First-principles data

- nickel manganese platinum oxide (NiMnPtO₅) (P1̄, No. 2): r²SCAN+U density ρ 7.89 g/cm3
- Zn₀.₆₃In₀.₃₇O₁.₁₈₅ glass: r²SCAN+rVV10 (remark: a learned potential made the glass) density ρ 6.089 g/cm3, Young's modulus 97.641 GPa, avg. CN of cations 4.576, bond length averaged over all bonds 2.054 Å, formation energy -1.619 eV per atom
- Si₀.₆₉Al₀.₁₇Ta₀.₁₄OxNy glass (N/(N+O) = 0.33): a learned potential density ρ 3.511 g/cm3, total atom concentration 75.775 atoms/nm³, cation coordination number (average) 4.169
- Ca-Ho-Al compound Ca₄HoAl₁₅ (R3̄m, No. 166): DFT (r2SCAN) density ρ 3.12 g/cm3, energy above the convex hull of competing phases 104 meV per atom, density of states at the Fermi level 0.28 per eV per atom